DFT results

Formula & Symmetry & Functional & Remark & Result & lab value \\
\hline
B₁₇H₁₇S₂ & P1̄, No. 2 & r²SCAN+rVV10 & - & energy above hull 43 meV/atom; cohesive energy 4.36 eV/atom; density 1.29 g/cm³ & - \\
CoPO3F·3H2O & P-1 & r²SCAN+U+rVV10 & - & energy above hull 3 meV/atom; density 2.67 g/cm³ & - \\
Cs₂NaMnF₆ & I4/mmm, No. 139 & r²SCAN+U & - & energy above hull 0.0 meV/atom; density 4.57 g/cm³ & - \\
CsRb₂Cd₂Cl₇ & I4/mmm, No. 139 & r²SCAN+rVV10 & - & energy above hull 7 meV/atom; cohesive energy 3.11 eV/atom; density 3.61 g/cm³ & - \\
Cs₂MoBrCl₆ & P1̄, No. 2 & r²SCAN+U+rVV10 & - & energy above hull 117 meV/atom; density 3.44 g/cm³ & - \\
TlCr4VS8 & Cm & r2SCAN meta-GGA & - & energy above hull 3 meV/atom; cohesive energy 4.21 eV/atom; density 4.60 g/cm³; formation energy with spin-orbit coupling -1.031 eV/atom & - \\
Na₃YPu₂Te₆ & C2/m, No. 12 & r²SCAN+rVV10 & - & energy above hull 0.0 meV/atom; cohesive energy 3.95 eV/atom; density 6.10 g/cm³; formation energy with spin-orbit coupling -1.416 eV/atom & - \\
BaMgCrF7 & P21/c & r²SCAN+U & - & energy above hull 8 meV/atom; density 4.46 g/cm³ & - \\
Li₃Ta₇O₁₉ & P6₃/m, No. 176 & r2SCAN meta-GGA & - & energy above hull 66 meV/atom; cohesive energy 6.90 eV/atom; density 7.86 g/cm³; formation energy with spin-orbit coupling -2.954 eV/atom & - \\
C₁₄H₂₄F₄N₄Ti & P1̄, No. 2 & r²SCAN+rVV10 & - & energy above hull 143 meV/atom; cohesive energy 4.56 eV/atom; density 1.59 g/cm³ & - \\
Li₂CeNpS₄ & P2/m, No. 10 & r2SCAN meta-GGA & - & energy above hull 37 meV/atom; cohesive energy 4.89 eV/atom; density 4.85 g/cm³; formation energy with spin-orbit coupling -1.949 eV/atom & - \\
Li₅GaGe₂O₈ & P2₁, No. 4 & r2SCAN meta-GGA & - & energy above hull 20 meV/atom; cohesive energy 4.71 eV/atom; density 3.63 g/cm³ & - \\
ScAl2F9 & P-3m1 & r2SCAN meta-GGA & - & energy above hull 15 meV/atom; cohesive energy 5.58 eV/atom; density 2.85 g/cm³ & - \\
Eu2Cu(SO4)2(TeO3)2 & P-1 & r²SCAN+U & - & energy above hull 0.0 meV/atom; density 5.22 g/cm³; formation energy with spin-orbit coupling -1.917 eV/atom & - \\
CuSO₄ & P2₁/m, No. 11 & r²SCAN+U+rVV10 & - & energy above hull 107 meV/atom; density 3.64 g/cm³ & CuSO4 (chalcocyanite, Pnma): density = 3.902 g/cm³ (synthetic, from X-ray cell) \\
BaCa₂RhO₅ & Immm, No. 71 & r2SCAN meta-GGA & - & energy above hull 17 meV/atom; cohesive energy 5.32 eV/atom; density 5.37 g/cm³ & - \\
RbBiSiS₄ & P2₁/c, No. 14 & r²SCAN+rVV10 & - & energy above hull 0.0 meV/atom; cohesive energy 3.87 eV/atom; density 4.08 g/cm³; formation energy with spin-orbit coupling -0.895 eV/atom & RbBiSiS4 (monoclinic): density = 4.015 g/cm³ (153 K, X-ray density) \\
RbRa₂IO₆ & R3̄, No. 148 & r2SCAN meta-GGA & - & energy above hull 0.0 meV/atom; cohesive energy 4.04 eV/atom; density 7.10 g/cm³; formation energy with spin-orbit coupling -1.831 eV/atom & - \\
Cu2HgSnSe2S2 & Fmm2 & r2SCAN meta-GGA & - & energy above hull 25 meV/atom; cohesive energy 3.16 eV/atom; density 6.05 g/cm³; formation energy with spin-orbit coupling -0.355 eV/atom & - \\
Sm₃Sb₅O₁₂ & I4̄3m, No. 217 & r2SCAN meta-GGA & 4f levels left out & energy above hull 0.0 meV/atom; density 6.35 g/cm³; formation energy with spin-orbit coupling -2.370 eV/atom & - \\
KNiIrBr6 & P312 & r²SCAN+U+rVV10 & - & energy above hull 39 meV/atom; density 4.83 g/cm³; formation energy with spin-orbit coupling -0.792 eV/atom & - \\
RbTlGeSe3 & C2/m & r²SCAN+rVV10 & - & energy above hull 0.0 meV/atom; cohesive energy 3.30 eV/atom; density 5.32 g/cm³; formation energy with spin-orbit coupling -0.717 eV/atom & - \\
GaICl & C2/m & r²SCAN+rVV10 & - & energy above hull 15 meV/atom; cohesive energy 2.80 eV/atom; density 3.79 g/cm³; formation energy with spin-orbit coupling -0.856 eV/atom & - \\
Na₂HgMnBr₆ & R3, No. 146 & r²SCAN+U+rVV10 & - & energy above hull 47 meV/atom; density 4.67 g/cm³; formation energy with spin-orbit coupling -1.208 eV/atom & - \\